Q: What does r2SCAN+rVV10 give for FeCrO3 [R-3]?
A: The unit cell volume (hexagonal axes) is 292.8 Å³, the number of atoms in the cell is 30 and the volume per atom is 9.760 Å³.

Task: estimate the BEEF-vdW result for LaRu2Si2N [I4/mmm].
Answer: volume of the unit cell (12 atoms) 195.8 Å³